Calculated properties

Q: What does r2SCAN+rVV10 give for monoclinic Rb2YBiSe4 [P2/m]?
A: The energy above hull is 0.0 meV/atom, the cohesive energy is 3.90 eV/atom, the density is 5.27 g/cm³ and the formation energy with spin-orbit coupling is -1.440 eV/atom.

Task: estimate the r2SCAN+rVV10 result for trigonal Na2Zr(OH)6 [P-3].
Answer: nearest neighbours (O–H) 0.97 Å, nearest neighbours (Zr–O) 2.11 Å and nearest neighbours (Na–O) 2.33 Å

Q: What does hybrid DFT (HSE06) give for the Y_Ti–Mg_Ti complex in anatase titanium(IV) oxide (remark: the host may rearrange around Mg_Ti–Y_Ti(+1); a lower state of Mg_Ti–Y_Ti(+1) may be missing; shallow levels aren't counted)?
A: The highest stable charge is 1 e.

Q: What does r2SCAN with spin–orbit coupling give for holes in monoclinic Sn3S4 [C2/m] (remark: The undoped crystal's own electrons and holes change the coefficient by 10 μV/K or more up to 10¹⁸ per cm³ at 600 K and up to 10¹⁹ at 900 K, and the second set's often at heavier doping and lower temperature too. Those values, of which some even have their sign reversed, hang on the gap, and on giving electrons and holes the same relaxation time. r2SCAN usually makes a gap too narrow. HSE06 gives these bands a gap of 0.73 eV)?
A: The highest power factor over relaxation time (with a coefficient of at least 100 microvolt per K, 300 K) is 4.0 ×10¹⁰ W/(m K² s) and the highest power factor over relaxation time (with a coefficient of at least 100 microvolt per K, 600 K) is 23 ×10¹⁰ W/(m K² s).

Task: estimate the rev-vdW-DF2 result for BaCu4As2 [R-3m].
Answer: density 7.15 g/cm³, energy above competing phases 50 meV/atom and states at Fermi level 0.24 per eV per atom

Q: What does r2SCAN+rVV10 give for P4/nmm BiOBr(001) on R-3m SrCN2(11-20)?
A: The work of separation is 0.25 J/m², the shortest distance across is 3.22 Å and the interface dipole is 0.23 eV.

Task: estimate the DFT-PBEsol result for monoclinic Lu2ScAlO6 [C2/m] (+3% strain along the [010] axis, no transverse cell relaxation) (remark: without LO-TO splitting).
Answer: highest zone-center phonon 681 cm-1

Q: What does DFT (r2SCAN) give for Tm2NiAs2 [P63/mmc]?
A: The mean Bader basin volume (Tm) is 15.2 Å³, the mean Bader basin volume (Ni) is 14.8 Å³ and the mean Bader basin volume (As) is 26.7 Å³.

Task: estimate the DFT (r2SCAN) result for tetragonal GdRh2B2C [I4/mmm].
Answer: field gradient Vzz (Gd) 1.04 ×10²¹ V/m², field gradient's asymmetry (Gd) 0.00, quadrupole coupling size (Gd) 31.8 MHz, highest NQR line (Gd) 15.9 MHz, field gradient Vzz (Rh) 12.8 ×10²¹ V/m² and field gradient's asymmetry (Rh) 0.00

Task: estimate the DFT (r2SCAN) result for tetragonal YScMgAg [P4mm].
Answer: reflectance (450 nm) 48 %, reflectance (550 nm) 51 %, reflectance (633 nm) 54 % and reflectance (650 nm) 54 %

Q: What does DFT (r2SCAN) give for orthorhombic La2YNi [Cmcm]?
A: The field gradient Vzz (La) is -4.31 ×10²¹ V/m², the field gradient's asymmetry (La) is 0.62, the quadrupole coupling size (La) is 21.4 MHz, the highest NQR line (La) is 4.41 MHz, the field gradient Vzz (Y) is 5.18 ×10²¹ V/m² and the field gradient's asymmetry (Y) is 0.22.

Q: What does r2SCAN+rVV10 give for C5H4O3 [P21/c]?
A: The electron mass (along b) is 4.9 m_e, the electron mass (at 17° from c) is 5.4 m_e and the electron mass (at 17° from the normal to the bc plane) is 13 m_e.